{"formula": "A15 V3Au", "case": "(001) in-plane biaxial strain of +2.4%", "xc": "r²SCAN", "lowest optical-branch frequency at the BZ center (negative for an imaginary mode) [cm-1]": 65.58}
{"formula": "Ta3VO8", "sg": "Cm", "xc": "r2SCAN+U", "percent change in lattice parameter a per 1% change in volume": 0.50, "percentage b-axis strain at 1% volumetric strain": 0.09, "linear strain along c (%) per 1% increase in volume": 0.44}
{"formula": "Cr12Al17", "sg": "I-43m", "xc": "r²SCAN", "average volume of chromium atoms by Bader partitioning [Å^3]": 16.1, "average volume of aluminum atoms by Bader partitioning [Å^3]": 13.9}
{"formula": "YTa3N6", "sg": "P2_1/m", "case": "CB electrons", "xc": "HSE06 + spin-orbit coupling", "S at carrier concentration 1e+18 cm⁻³ and T = 300 K [μV K⁻¹]": -468, "S at carrier concentration 1e+19 cm⁻³ and T = 300 K [μV K⁻¹]": -272, "S at carrier concentration 1e+20 cm⁻³ and T = 300 K [μV K⁻¹]": -99, "S at carrier concentration 1e+21 cm⁻³ and T = 300 K [μV K⁻¹]": -17}